Simulation summary

## Tl2TiO3 [Pnma], start: r²SCAN
G0W0 from r2SCAN results
lowest direct r2SCAN+G0W0 bandgap: 3.34 eV
offset of the smallest direct gap above the band gap in G0W0 starting from r2SCAN: 0.00 eV

## RuTeSe [P213], start: r²SCAN
G0W0 from r2SCAN results
lowest direct r2SCAN+G0W0 bandgap: 0.73 eV
offset of the smallest direct gap above the band gap in G0W0 starting from r2SCAN: 0.19 eV

## minium (Pb₃O₄), start: r²SCAN
G0W0 from r2SCAN results
lowest direct r2SCAN+G0W0 bandgap: 2.67 eV
offset of the smallest direct gap above the band gap in G0W0 starting from r2SCAN: 0.07 eV